DFT results

CaInSn2 in P4/mmm | r2SCAN | volume: 26 Å³ per atom
BaMgTi2O6 in R3 | r2SCAN | volume: 12 Å³ per atom